{"formula": "B2 AuTi", "xc": "MS2", "cell volume [Å³]": 34.13, "number of atoms in the cell": 2}
{"formula": "monoclinic yttrium scandium sodium oxide (Y2ScNa3O6)", "sg": "C2/m", "xc": "MACE-MPA-0 (machine-learned potential)", "cell volume [Å³]": 326.0, "number of formula units Z": 2}
{"formula": "Tutton salt K2Co(SO4)2·6H2O", "xc": "r²SCAN+U", "cell volume [Å³]": 650.4, "number of formula units Z": 2}
{"formula": "Ta2W5", "sg": "C2/m", "xc": "EAM (force field)", "cell volume (14 atoms) [Å³]": 229.4}
{"formula": "cubic Ba2ZnSeO6", "sg": "Fm-3m", "xc": "B1WC", "cell volume [Å³]": 492.8, "number of formula units Z": 4}
{"formula": "rhombohedral Hf4BN2", "sg": "R-3m", "xc": "r2SCAN", "cell volume (hexagonal axes) [Å³]": 575.8, "number of formula units Z": 6}
{"formula": "orthorhombic C2H4S2", "sg": "Pna2_1", "xc": "HSE06+D3", "cell volume [Å³]": 465.5, "number of formula units Z": 4}
{"formula": "PdCu3InBi", "sg": "P-6m2", "xc": "r2SCAN", "cell volume [Å³]": 102.5, "number of atoms in the cell": 6, "volume per atom [Å³]": 17.08}
{"formula": "tetragonal hafnium titanium niobium carbide (HfTiNb2C4)", "sg": "I-4m2", "xc": "r2SCAN", "cell volume [Å³]": 180.5, "number of formula units Z": 2}
{"formula": "PdNiSi", "sg": "F-43m", "xc": "PBEsol", "cell volume [Å³]": 168.6, "number of atoms in the cell": 12}
{"formula": "Y3RuZn2", "sg": "P4/mmm", "xc": "HISS", "cell volume [Å³]": 131.3, "number of atoms in the cell": 6}
{"formula": "Sr2Rh5InSi2", "sg": "P4/mbm", "xc": "r2SCAN", "cell volume (20 atoms) [Å³]": 351.0, "volume per atom [Å³]": 17.55}
{"formula": "trigonal magnesium lead chloride (Mg2PbCl6)", "sg": "P-31m", "xc": "HSE06", "cell volume (Z = 1) [Å³]": 228.7}
{"formula": "cubic BaTiIrGa intermetallic", "sg": "F-43m", "xc": "PBEsol", "cell volume [Å³]": 303.2, "number of atoms in the cell": 16, "volume per atom [Å³]": 18.95}
{"formula": "orthorhombic C8H18BrLiN2O4", "sg": "Fdd2", "xc": "r²SCAN+rVV10", "cell volume (272 atoms) [Å³]": 2560}
{"formula": "orthorhombic calcium tin oxide (Ca2SnO4)", "sg": "Pnma", "xc": "r²SCAN+D3(BJ)", "cell volume (Z = 4) [Å³]": 429.5, "volume per atom [Å³]": 15.34}